Calculated properties

Q: What does DFT-PBEsol give for chromium diphosphide (CrP2) in P6_3/mmc, hexagonal?
A: The elastic stiffness coefficient c33 is 485.5 GPa, the elastic stiffness coefficient c44 is 101.3 GPa, the Poisson's ratio (Voigt–Reuss–Hill average) is 0.288, the longitudinal wave velocity of the polycrystalline aggregate is 7.473 km s⁻¹, the polycrystalline shear wave velocity is 4.074 km s⁻¹ and the ΘD (elastic) is 561.1 K.

Task: estimate the BEEF-vdW result for bcc lithium.
Answer: elastic stiffness coefficient c33 17.6 GPa, elastic stiffness coefficient c44 12.0 GPa and elastic stiffness coefficient c66 12.0 GPa
As measured, it has a C44 of 10.8 GPa (bcc, single crystal, 78 K, adiabatic).

Q: What does MS2 give for hcp cadmium?
A: The elastic stiffness coefficient c33 is 55.1 GPa, the elastic stiffness coefficient c44 is 21.2 GPa and the elastic stiffness coefficient c66 is 45.3 GPa.
In the lab, Cd (P63/mmc) shows a C33 of 51.2 GPa (single crystal, 298 K, adiabatic), a C44 of 18.5 GPa (hcp, single crystal) and a C66 of 38 GPa (single crystal).

Task: estimate the DFT-PBEsol result for Ti4WIr3 intermetallic in I4/mmm, tetragonal.
Answer: elastic stiffness coefficient c33 404.7 GPa, elastic stiffness coefficient c44 103.2 GPa, Poisson's ratio (Voigt–Reuss–Hill average) 0.344, longitudinal wave velocity of the polycrystalline aggregate 5.118 km s⁻¹, polycrystalline shear wave velocity 2.497 km s⁻¹ and ΘD (elastic) 340.9 K

Task: estimate the HSE06+D3(BJ) result for ReMo3Se8 (rhenium molybdenum selenide) in P-6m2, hexagonal.
Answer: elastic stiffness coefficient c33 90.30 GPa, elastic stiffness coefficient c44 35.03 GPa and Poisson's ratio (Voigt–Reuss–Hill average) 0.183

Q: What does hybrid DFT (HSE06) give for ZrAuAl intermetallic in P6_3/mmc, hexagonal?
A: The elastic stiffness coefficient c33 is 165.8 GPa, the elastic stiffness coefficient c44 is 86.19 GPa, the Poisson's ratio (Voigt–Reuss–Hill average) is 0.264, the longitudinal wave velocity of the polycrystalline aggregate is 5.013 km s⁻¹, the polycrystalline shear wave velocity is 2.838 km s⁻¹ and the ΘD (elastic) is 356.1 K.

Task: estimate the AM05 result for α-aluminum oxyhydroxide.
Answer: elastic stiffness coefficient c33 270 GPa, elastic stiffness coefficient c44 94.4 GPa and elastic stiffness coefficient c66 128 GPa

Q: What does PBE+D3 give for β-iron monoboride?
A: The elastic stiffness coefficient c33 is 544 GPa, the elastic stiffness coefficient c44 is 219 GPa and the elastic stiffness coefficient c66 is 215 GPa.

Task: estimate the DFT-PBEsol result for Sc3SnO (scandium tin oxide) in P4/mbm, tetragonal.
Answer: elastic stiffness coefficient c33 111.6 GPa, elastic stiffness coefficient c44 45.12 GPa, Poisson's ratio (Voigt–Reuss–Hill average) 0.329, longitudinal wave velocity of the polycrystalline aggregate 5.493 km s⁻¹, polycrystalline shear wave velocity 2.775 km s⁻¹ and ΘD (elastic) 360.1 K

Q: What does DFT (LDA) give for B2 nickel monoaluminide?
A: The elastic stiffness coefficient c33 is 244 GPa, the elastic stiffness coefficient c44 is 134 GPa and the elastic stiffness coefficient c66 is 134 GPa.
In experiments on it, the C44 is 112.1 GPa (B2).

Task: estimate the DFT-PBEsol result for Pd5ZnAs (palladium zinc arsenide) in P4/mmm, tetragonal.
Answer: elastic stiffness coefficient c33 229.4 GPa, elastic stiffness coefficient c44 76.74 GPa, Poisson's ratio (Voigt–Reuss–Hill average) 0.344, longitudinal wave velocity of the polycrystalline aggregate 4.934 km s⁻¹, polycrystalline shear wave velocity 2.406 km s⁻¹ and ΘD (elastic) 325.9 K

Task: estimate the HISS result for La4SnSe3 (lanthanum tin selenide) in I4/mmm, tetragonal.
Answer: elastic stiffness coefficient c33 166.0 GPa, elastic stiffness coefficient c44 23.96 GPa, Poisson's ratio (Voigt–Reuss–Hill average) 0.259, longitudinal wave velocity of the polycrystalline aggregate 4.345 km s⁻¹, polycrystalline shear wave velocity 2.479 km s⁻¹ and ΘD (elastic) 263.5 K